Calculated properties

Crystal	Symmetry	Case	Functional	Remark	Substitutional energy [eV]
ordered Ta<sub>0.25</sub>Nb<sub>0.75</sub>Al<sub>3</sub>	#10	substitutional Ge impurity at the Al site (Ge<sub>Al</sub>) (site 1 of 6), 1 in 24	r²SCAN-L	doubtful: it includes the strain energy of another functional's geometry	0.84